First-principles data

crystal	symmetry	method	result
Al5IrRhLa	Imm2, orthorhombic	r²SCAN	bare conduction-electron plasma energy Ep 4.77 eV; lowest principal unscreened plasma frequency 3.69 eV; lowest plasmon energy 15.25 eV; plasmonic FOM (−Re ε/Im ε) at 633 nm 0.26; solar absorptance αs (opaque) 39 %; fraction of daylight transmitted by a 10-nm-thick film 29 %
Ga6Te5Se	Cmc21, orthorhombic	r2SCAN+rVV10	ΔEf -0.45 eV per atom